First-principles data

crystal; space group; case; functional; remark; result
CoAlO3; R3c, no. 161; spin polarisation off; r2SCAN+U; -; volume 8.5 Å³/atom
Rh3CdIn2; P-3m1, no. 164; -; isotropic Eliashberg theory in PBEsol; -; superconducting temperature by isotropic Eliashberg theory 0.0 K
MgHgS2; P-4m2, no. 115; -3% uniaxial strain parallel to [001]; DFT-PBEsol; -; mean electron effective mass 0.14 m_e
NaCaAs; Pnma, no. 62; -; DFT (r2SCAN); -; "density 2.89 g/cm³; energy above competing phases 34 meV/atom; cohesive energy 3.03 eV/atom"
CsCl-type ZrOs; -; -; RPBE; without LO-TO splitting; highest zone-center phonon frequency 174 cm-1
Li2MgAl2Te5; C2221; -; DFT (r2SCAN); -; "density 3.93 g/cm³; energy above competing phases 4 meV/atom; cohesive energy 3.23 eV/atom"
CuCrF6; P-1, no. 2; -; hybrid DFT (HSE06); -; volume 12.9 Å³/atom
Y2MgGa2; P4/mbm, no. 127; -; rev-vdW-DF2; -; formation energy -0.59 eV/atom
Ni2CuBe2Si; P-3m1, no. 164; -; DFT (r2SCAN); -; formation energy -0.36 eV/atom
rock salt MgS; -; -; DFT-PBEsol; -; "mean lattice thermal conductivity at 300 K 18.70 W/(m K); mean lattice thermal conductivity at 300 K with a single isotope of each element 19.72 W/(m K)"
HfBr; R-3m, no. 166; -; rev-vdW-DF2; -; formation energy -0.98 eV/atom
BN; F-43m; +2.4% uniaxial strain along [110], other dimensions held; DFT-PBEsol; -; "mean distance to the nearest neighbour 1.562 Å; shortest distance from B to its first shell of neighbours 1.562 Å; longest distance from B to its first shell of neighbours 1.585 Å"